First-principles data

monoclinic Al5 Cu1 Po8 (C2) by r2SCAN+rVV10 → EFG tensor eigenvalue V_zz for Cu -0.46 ×10²¹ V/m², Cu-site field-gradient asymmetry parameter 0.27, modulus of the copper nuclear quadrupole coupling e²Qq/h 2.44 MHz, highest NQR transition frequency for Cu 1.23 MHz
Zn2Al2S2Se3 (P-3m1) by LDA → G_H 25.56 GPa, Hill-averaged Young's modulus 66.22 GPa, elastic stiffness c11 118.1 GPa, elastic stiffness c12 45.96 GPa, elastic stiffness c13 24.03 GPa
tetragonal Sc1 Zn1 Zr2 (I4/mmm) by r2SCAN → Sc–Zn nearest-neighbor distance 2.89 Å, Zr–Zn nearest-neighbor distance 2.92 Å, shortest Zr–Zr distance 3.17 Å
tetragonal Ca2 Pt5 Si2 (P4/mmm) by r2SCAN → spectral reflectance R(λ) at 450 nm 60 %, spectral reflectance R(λ) at 550 nm 66 %, spectral reflectance R(λ) at 633 nm 64 %, spectral reflectance R(λ) at 650 nm 64 %